Calculated properties

At the r2SCAN+rVV10 level, F2 Li1 Mn3 S4 (P-3m1, no. 164) shows an interband part of Im ε(ω) at a photon energy of 3 eV of 4.9 and an interband part of Im ε(ω) at a photon energy of 5 eV of 4.1. According to r2SCAN, Ag6 Al5 (P1, no. 1) has an interband part of Im ε(ω) at a photon energy of 3 eV of 9.7 and an interband part of Im ε(ω) at a photon energy of 5 eV of 3.4. According to r2SCAN, Y2Al3Sn4 (Cmce) has an interband part of Im ε(ω) at a photon energy of 0.5 eV of 72, an interband part of Im ε(ω) at a photon energy of 0.75 eV of 62, an interband part of Im ε(ω) at a photon energy of 1 eV of 58, an interband part of Im ε(ω) at a photon energy of 1.25 eV of 53, an interband part of Im ε(ω) at a photon energy of 1.5 eV of 42 and an interband part of Im ε(ω) at a photon energy of 2 eV of 33. At the r2SCAN level, As3 La2 Rh4 Zr1 (P-4m2, no. 115) shows an interband part of Im ε(ω) at a photon energy of 3 eV of 17 and an interband part of Im ε(ω) at a photon energy of 5 eV of 9.5. According to r2SCAN, A15 Nb3Ga has an interband part of Im ε(ω) at a photon energy of 0.5 eV of 116, an interband part of Im ε(ω) at a photon energy of 0.75 eV of 53, an interband part of Im ε(ω) at a photon energy of 1 eV of 25, an interband part of Im ε(ω) at a photon energy of 1.25 eV of 29, an interband part of Im ε(ω) at a photon energy of 1.5 eV of 30 and an interband part of Im ε(ω) at a photon energy of 2 eV of 30. According to r2SCAN, Au2 Ga1 Ge1 La1 (P4/nmm, no. 129) has an interband part of Im ε(ω) at a photon energy of 3 eV of 12 and an interband part of Im ε(ω) at a photon energy of 5 eV of 7.5. According to r2SCAN, Ag1 As2 Cu1 La2 O2 (P-4m2, no. 115) has an interband part of Im ε(ω) at a photon energy of 0.5 eV of 18, an interband part of Im ε(ω) at a photon energy of 0.75 eV of 11, an interband part of Im ε(ω) at a photon energy of 1 eV of 1.3, an interband part of Im ε(ω) at a photon energy of 1.25 eV of 0.91, an interband part of Im ε(ω) at a photon energy of 1.5 eV of 1.1 and an interband part of Im ε(ω) at a photon energy of 2 eV of 1.9. According to r2SCAN, Ge2 Sc1 Zr1 (P2/c, no. 13) has an interband part of Im ε(ω) at a photon energy of 0.5 eV of 54, an interband part of Im ε(ω) at a photon energy of 0.75 eV of 36, an interband part of Im ε(ω) at a photon energy of 1 eV of 28, an interband part of Im ε(ω) at a photon energy of 1.25 eV of 26, an interband part of Im ε(ω) at a photon energy of 1.5 eV of 23 and an interband part of Im ε(ω) at a photon energy of 2 eV of 19. At the r2SCAN level, Al3 Ga1 Mg1 (P2_1/m, no. 11) shows an interband part of Im ε(ω) at a photon energy of 3 eV of 9.9 and an interband part of Im ε(ω) at a photon energy of 5 eV of 2.0. According to r2SCAN, Bi1 Ir1 Mg2 (P4/mmm, no. 123) has an interband part of Im ε(ω) at a photon energy of 3 eV of 9.0 and an interband part of Im ε(ω) at a photon energy of 5 eV of 7.8. According to r2SCAN+rVV10, Bi1 La4 S2 Te1 (Imma, no. 74) has an interband part of Im ε(ω) at a photon energy of 0.5 eV of 34, an interband part of Im ε(ω) at a photon energy of 0.75 eV of 16, an interband part of Im ε(ω) at a photon energy of 1 eV of 8.7, an interband part of Im ε(ω) at a photon energy of 1.25 eV of 6.1, an interband part of Im ε(ω) at a photon energy of 1.5 eV of 6.7 and an interband part of Im ε(ω) at a photon energy of 2 eV of 4.9. At the r2SCAN level, Ga3 In8 Sn4 (P-4m2, no. 115) shows an interband part of Im ε(ω) at a photon energy of 3 eV of 6.3 and an interband part of Im ε(ω) at a photon energy of 5 eV of 1.5.